Simulation summary

formula, symmetry, theory, result
Hf5BN3, P3m1, GGA-PBEsol, mean surface energy of the equilibrium shape 1.82 J/m²; share of the equilibrium shape on its main form of face 94 %; flatness of the equilibrium shape 1; elongation of the equilibrium shape 1.05; sphericity of the equilibrium shape 0.83; formation energy of a 5 nm particle -1.205 eV per atom
Ti7V2PbSnC8, P3m1, r²SCAN, mean surface energy of the equilibrium shape 0.64 J/m²; share of the equilibrium shape on its main form of face 82 %; flatness of the equilibrium shape 8.42; elongation of the equilibrium shape 1; sphericity of the equilibrium shape 0.47
MgTi2N3, P-3m1, GGA-PBEsol, mean surface energy of the equilibrium shape 1.32 J/m²; share of the equilibrium shape on its main form of face 100 %; flatness of the equilibrium shape 1; elongation of the equilibrium shape 1.02; sphericity of the equilibrium shape 0.81; formation energy of a 5 nm particle -1.505 eV per atom
Ca2Zn3Ge, P-6m2, r2SCAN+rVV10, mean surface energy of the equilibrium shape 0.823 J/m²; share of the equilibrium shape on its main form of face 93 %; flatness of the equilibrium shape 1.26; elongation of the equilibrium shape 1; sphericity of the equilibrium shape 0.89; formation energy of a 5 nm particle -0.273 eV per atom